{"compound": "ordered Ba₀.₅Ca₀.₅Si₂", "space_group": "P6/mmm", "method": "DFT-HSE06", "remark": "doubtful: it includes the strain energy of another functional's geometry", "enthalpy of formation [eV atom⁻¹]": -0.29}